Sr7GeN6 (Pbcn), germanium self-interstitial (Ge_i)
functional: DD-RSH-CAM
(4+/2+) defect level above the top of the valence band: 0.79 eV
(4+/2+) defect level below the bottom of the conduction band: 1.72 eV
(2+/1+) defect level above the top of the valence band: 1.59 eV
(2+/1+) defect level below the bottom of the conduction band: 0.92 eV

Cd2Hf7O16 (R-3)
functional: DFT (r2SCAN)
bulk modulus: 197 GPa

TaRh2Pt6 (P42/mnm)
functional: DFT (r2SCAN)
Ta-site Vzz: -1.58 ×10²¹ V/m²
absolute value of eQV_zz/h at the tantalum nucleus: 121 MHz
highest nuclear quadrupole resonance frequency of tantalum: 25.8 MHz

NdPtGa (Pnma)
functional: DFT (r2SCAN)
worst-axis resistivity scaling figure of merit ρ0 × λ: 26.6 ×10⁻¹⁶ Ω m²